Computed values

compound & symmetry & theory & ε$_1$ at 633 nm & absorptive part ε$_2$ of the complex permittivity for 633 nm light \\
\hline
Zn$_2$Au$_4$ScCa & No. 166 & r2SCAN & -8.2 & 9.7 \\